Simulation summary

La20Al20O60 glass, Fe-for-Al substitution / DFT-HSE06 (remark: this method missed its lab check; a learned potential made the glass) / site-to-site standard deviation of the vertical transition level (+1 → 0) relative to the valence band maximum: 0.33 eV / site-to-site standard deviation of the vertical transition level (0 → -1) relative to the valence band maximum: 0.35 eV / site-to-site standard deviation of the vertical transition level (-1 → 0) relative to the valence band maximum: 0.19 eV / site-to-site standard deviation of the vertical transition level (-2 → -1) relative to the valence band maximum: 0.21 eV
Hf16.67Si16.67O66.67 glass, S-for-Hf substitution / DFT-HSE06 (remark: this method missed its lab check; a learned potential made the glass) / site-to-site standard deviation of the vertical transition level (+1 → 0) relative to the valence band maximum: 0.14 eV / site-to-site standard deviation of the vertical transition level (-1 → 0) relative to the valence band maximum: 0.54 eV
Si40N40O20 glass, Ca interstitial defect / DFT-HSE06 (remark: this method missed its lab check in oxides; a learned potential made the glass; only 3 of 6 sites gave a value) / site-to-site standard deviation of the vertical transition level (+1 → +2) relative to the valence band maximum: 1.09 eV / site-to-site standard deviation of the vertical transition level (0 → +1) relative to the valence band maximum: 0.58 eV
Al42.86N14.29O42.86 glass, H interstitial defect / DFT-HSE06 (remark: this method missed its lab check in oxides; a learned potential made the glass; only 3 of 6 sites gave a value) / site-to-site standard deviation of the vertical transition level (0 → -1) relative to the valence band maximum: 1.23 eV